Within r2SCAN meta-GGA, VWPd₆ intermetallic [P6̄m2] is found to have a calculated band gap with spin-orbit coupling of 0.00 eV.
Within r2SCAN meta-GGA, Sr3Pt4Ga7 [C2/m] is found to have a plasma frequency of 3.64 eV, a rms Fermi velocity of 5.42 ×10⁵ m/s, a resistivity times mean free path of 21.4 ×10⁻¹⁶ Ω m², a lowest plasma frequency of 2.53 eV, a highest plasma frequency of 4.91 eV and a resistivity times mean free path along best axis of 12.3 ×10⁻¹⁶ Ω m².